Simulation summary

With r2SCAN+rVV10, we obtain for Hg4OF2 in I-42d a conventional cell volume (Z = 4) of 564.5 Å³.

Calculations on Al2LuLaO6 in P-3m1 with GGA-PBE yield a unit cell volume (10 atoms) of 126.8 Å³.